First-principles data

Q: What does HSE06 hybrid DFT give for BaAg2GeS4 (space group I-42m)?
A: The net magnetic moment μ is 0.00 Bohr magnetons per atom.

Q: What does HSE06 hybrid DFT give for the Ti$_{Si}$–Ga$_{Si}$ pair in 4H-silicon carbide (space group P6$_3$mc, No. 186)?
A: The pair binding energy (positive = bound) for E$_F$ at the VBM is 0.03 eV, the pair binding energy (positive = bound) for E$_F$ at midgap is 0.07 eV, the pair binding energy (positive = bound) for E$_F$ at the CBM is -0.05 eV and the pair binding energy (positive = bound) for neutral defects is 0.03 eV.

Q: What does r2SCAN + spin-orbit coupling give for ScNbS$_4$ (space group C2/m, No. 12) (remark: The undoped crystal's own electrons and holes change the coefficient by 10 μV/K or more up to 10²⁰ per cm³ at 300 K, up to 10²⁰ at 600 K and up to 10²⁰ at 900 K, and the second set's often at heavier doping and lower temperature too. Those values, of which some even have their sign reversed, hang on the gap, and on giving electrons and holes the same relaxation time. r2SCAN usually makes a gap too narrow. HSE06 gives these bands a gap of 0.32 eV)?
A: The largest principal value of the undoped σ/τ tensor at 300 K is 3.9 ×10¹⁸ per Ω m s, the largest principal value of the undoped σ/τ tensor at 600 K is 12 ×10¹⁸ per Ω m s, the largest principal value of the undoped σ/τ tensor at 900 K is 24 ×10¹⁸ per Ω m s, the relaxation-time-normalized conductivity at 300 K (undoped, second-highest principal value) is 2.7 ×10¹⁸ per Ω m s, the relaxation-time-normalized conductivity at 600 K (undoped, second-highest principal value) is 7.3 ×10¹⁸ per Ω m s and the relaxation-time-normalized conductivity at 900 K (undoped, second-highest principal value) is 12 ×10¹⁸ per Ω m s.

Q: What does HSE06 hybrid DFT give for LiMn$_2$F$_7$ (space group C2/c, No. 15)?
A: The calculated bandgap energy is 3.33 eV.